Simulation summary

Crystal & Symmetry & Case & Method & Migration barrier for interstitial Cu along the easiest path [eV] \\
\hline
monoclinic zinc metavanadate & C2/m, monoclinic & ion: Cu, by: interstitial, directions: 1 & r2SCAN (on a learned potential's structures, which DFT didn't relax again where its forces were small, with any size correction from that potential's own relaxations) & 0.664 \\